Simulation summary

* AlB₄N₅ [I4̄, tetragonal]: SevenNet-l3i5 (machine-learned potential) formation energy -1.08 eV/atom
* Cs₂SiAs₂ [Ibam, orthorhombic], holes: r²SCAN + SOC thermopower S with 1e+18 carriers/cm³ at 600 K 587 uV/K, thermopower S with 1e+19 carriers/cm³ at 600 K 390 uV/K, thermopower S with 1e+20 carriers/cm³ at 600 K 205 uV/K, thermopower S with 1e+21 carriers/cm³ at 600 K 68 uV/K
* CaFeO(AsO₄) [P2₁2₁2₁, orthorhombic], (120) slab: r²SCAN+U surface formation energy 0.83 J m⁻²
* NbZn₂ [I4/mmm, tetragonal]: r²SCAN+rVV10 electronic density of states near the Fermi level (within about 0.2 eV) 0.280 states/eV per atom, Fermi velocity averaged over the Fermi surface 7.174 10⁵ m/s
* NiPtCrO₆ [P3̄1c, trigonal]: r²SCAN+U occupation n_3d per Ni atom 8.1, nickel 3d band centre (filled states only, Fermi level at zero) -3.10 eV, occupation n_5d per Pt atom 7.3, platinum 5d band centre (filled states only, Fermi level at zero) -4.68 eV, occupation n_3d per Cr atom 3.9, chromium 3d band centre (filled states only, Fermi level at zero) -3.32 eV
* Na₂Se₂(101̄1) surface [P6₃/mmc, hexagonal], a half-occupied layer of Na termination above Na and Se: r²SCAN+rVV10 outward shift δz of outer Na atoms with respect to mid-slab -0.40 Å
* SrPtO₃ [Pnma, orthorhombic]: HSE06 computed lowest direct bandgap 1.72 eV, computed E_gap with SO coupling 1.58 eV
* Nb₂V₃Mo [R3̄m, rhombohedral]: r2SCAN average Bader charge of Nb 0.59 e, average Bader charge of V 0.07 e, average Bader charge of Mo -1.40 e
* KZnB₃O₆ [P1̄, triclinic], holes: r²SCAN + SOC largest ratio of power factor to scattering time at 300 K 12 ×10¹⁰ W/(m K² s), largest ratio of power factor to scattering time at 600 K 17 ×10¹⁰ W/(m K² s), largest ratio of power factor to scattering time at 900 K 17 ×10¹⁰ W/(m K² s)
* YNiCu [Pmma, orthorhombic]: r2SCAN small-sphere absorption in water over the 400–700 nm range 17 μm²/μm³, small-sphere absorption in water over the 700–1350 nm range 5.5 μm²/μm³
* NiAl [P3m1]: LDA computed band gap 0.00 eV; vs measured: NiAl (CsCl structure, Pm-3m): band gap = 0 eV (metallic, no gap)
* FeCoNiZn [F4̄3m, cubic]: r2SCAN average Bader charge of Fe 0.36 e, average Bader charge of Co -0.15 e, average Bader charge of Ni -0.37 e, average Bader charge of Zn 0.16 e
* Tl₃Bi₃NpS₈ [R3̄m, rhombohedral]: r²SCAN+rVV10 EFG tensor eigenvalue Vzz for Tl -7.43 ×10²¹ V/m², ηQ(Tl) 0.21, EFG tensor eigenvalue Vzz for Bi 6.06 ×10²¹ V/m², ηQ(Bi) 0.82, magnitude of e²qQ/h at the Bi site 61.9 MHz, max. NQR freq. (Bi) 9.73 MHz
* Ag₂MgGeTe₄ [Pc, monoclinic]: HSE06 mean atomic volume 32.1 Å³ per atom
* Li₂Ti₄O₉ [P3̄c1, trigonal]: r²SCAN+rVV10 modulus of elasticity in shear 75 GPa, elastic modulus 192 GPa
* Tl₆Te₃S [C2/m, monoclinic]: r²SCAN+rVV10 ρ_calc 8.43 g/cm³, energy relative to competing phases 41 meV atom⁻¹, cohesive energy (E_coh) 2.77 eV/atom, total DOS at the Fermi energy 0.03 per eV per atom
* CaMg₁₅ [P6̄m2, hexagonal]: r2SCAN energy width ΔE of the hyperbolic window 0.00 eV, average imaginary part of the interband relative permittivity (800–2500 nm) 71
* cubic diamond (C), substitutional magnesium: DD-RSH-CAM zero-phonon line for hole capture in charge state -2 3.20 eV, mean phonon energy of the q → q + 1 hole-capture transition with q = -2 141 meV
* LaInAl [Immm, orthorhombic]: r2SCAN C11 140 GPa, C12 31.3 GPa, C13 42.0 GPa, C22 75.5 GPa, C23 32.4 GPa, C33 141 GPa
* V₂CAs MAX phase, neutral vacant arsenic site, As-rich: r2SCAN unrelaxed defect formation energy 1.77 eV, change in total magnetic moment 0.0 μB
* Na₂Se₃ [Pnma, orthorhombic], arsenic substitutional on selenium, site 4c at 0.38 0.25 0.2: DD-RSH-CAM charge-state transition level (+/0) referenced to the VBM 0.33 eV, charge-state transition level (+/0) under the CBM 1.46 eV, charge-state transition level (0/-) referenced to the VBM 1.50 eV, charge-state transition level (0/-) under the CBM 0.30 eV
* NbCo₂Zn [Fm3̄m, cubic]: HSE06 electronic density of states near the Fermi level (within about 0.2 eV) 0.371 states/eV per atom, spin polarization near the Fermi level -40.90 %, maximum local spin moment 1.872 μB
* Zr₂MoRh(110) surface [Fm3̄m, cubic], 4.6 Å film: r2SCAN (remark: doubtful: the average over energy may be far from the value at the Fermi level itself, and can even change the other way) electronic density of states near the Fermi level (within about 0.2 eV) 0.959 states/eV per atom
* AgAu₂TeSe₃I [Cm, monoclinic]: r2SCAN mean atomic volume 29.3 Å³ per atom